Calculated properties

InAlCl₄ (#19)
functional: DFT-r2SCAN
shear modulus G: 4 GPa
Young's modulus E: 10 GPa

K₃U₂VTe₆ (#12)
functional: r2SCAN+rVV10
magnetic moment at the U site: 2.53 μ_B
magnetic moment at the V site: 2.63 μ_B

AgCuIn (#139)
functional: PET-MAD-S 1.6 (machine-learned potential)
cell volume per atom: 17.9 Å3/atom

Sc₆Sn₂O (#164)
functional: DFT-r2SCAN
3d-projected local density of states at the Fermi level per eV per scandium atom: 0.74
5s-projected local density of states at the Fermi level per eV per tin atom: 0.004
5p-projected local density of states at the Fermi level per eV per tin atom: 0.084
2p-projected local density of states at the Fermi level per eV per oxygen atom: 0.027

Rb₄NaTiWO₃F₉ (#6)
functional: DFT-r2SCAN
crystallographic density Dx: 4.29 g cm⁻³
decomposition energy (negative if stable): 57 meV/atom
atomization energy per atom: 4.81 eV/atom

YZnGa₂Al (#119)
functional: DFT-r2SCAN
interband ε2 averaged over 800–2500 nm: 38

cubic Sr₂CaWO₆
functional: r2SCAN shifted to the HSE06 gap
direct absorption onset at α = 10 μm⁻¹: 4.87 eV
direct optical absorption coefficient α at λ = 589 nm: 0.00 per μm
maximum theoretical PV efficiency for a 0.5-micrometer-thick absorber (direct absorption only): 0.0 %

Tm₂Rh₃Ge₅ (#15)
functional: DFT-r2SCAN
(ρλ)_max (worst transport axis): 35.1 ×10⁻¹⁶ Ω m²

Sc₂TaCo (#44)
functional: AM05
density of electronic states g(E) within roughly 0.2 eV on either side of the Fermi level: 0.927 states/eV per atom
⟨vF⟩: 2.516 10⁵ m/s

MgB₂C₂ (#64)
functional: r2SCAN + SOC
remark: The undoped crystal's own electrons and holes change the coefficient by 10 μV/K or more up to 10¹⁸ per cm³ at 900 K, and the second set's often at heavier doping and lower temperature too. Those values hang on the gap, and on giving electrons and holes the same relaxation time. r2SCAN usually makes a gap too narrow. HSE06 gives these bands a gap of 1.85 eV
undoped electrical conductivity over relaxation time at 600 K: 5e-05 ×10¹⁸ per Ω m s
undoped electrical conductivity over relaxation time at 900 K: 0.0069 ×10¹⁸ per Ω m s

Ba2SrZr2SnO9 (P-3m1)
functional: mTASK
remark: doubtful
hole effective mass (harmonic mean over directions): 1.254 mₑ

CuHg (#129), (101) surface plane
functional: DFT-r2SCAN
WF: 4.11 eV

TlPt2Se3 (P-3m1)
functional: DFT-r2SCAN
E_above_hull: 0.0 meV/atom
atomization energy per atom: 4.03 eV/atom
crystallographic density Dx: 9.51 g cm⁻³
DFT+SOC formation energy: -0.489 eV/atom

Rb₂AgNbS₄ (#70), hydrogen interstitial, in the growth regime where the defect forms most readily
functional: r2SCAN+rVV10 with HSE06 band edges
E_form at the VBM (q = +1): 0.24 eV
E_form at the VBM (q = 0): 2.06 eV
E_form at the VBM (q = -1): 4.14 eV

VWO₄ (#2)
functional: HSEsol
maximum local magnetic moment: 1.46 μ_B
saturation magnetization: 0.00 T
energy advantage of parallel spin alignment over the best alternative arrangement: -4 meV per magnetic atom

Rb2Li2Cd2SeS3 (C2)
functional: optB88-vdW
remark: doubtful: it includes the strain energy of another functional's geometry
energy relative to the composition-weighted average of RbLiCdS₂ and RbLiCdSe₂ in their I4̄m2 forms: 3.027 meV/atom